Q: What does r2SCAN+D4 give for TaTe4I (space group P-1)?
A: The minimum splitting between the top two valence bands near the VBM is 0.22 eV, the smallest principal effective mass of holes is 0.37 m_e, the largest principal effective mass of holes is 1.54 m_e, the energy separation to the next band at the valence band maximum is 0.32 eV and the average in-plane electron effective mass is 0.76 m_e.

Q: What does r2SCAN+D4 give for Ge2SeCl2 (space group P-3m1)?
A: The minimum splitting between the top two valence bands near the VBM is 1.25 eV, the smallest principal effective mass of holes is 0.62 m_e, the largest principal effective mass of holes is 1.34 m_e, the energy separation to the next band at the valence band maximum is 1.47 eV and the average in-plane electron effective mass is 0.23 m_e.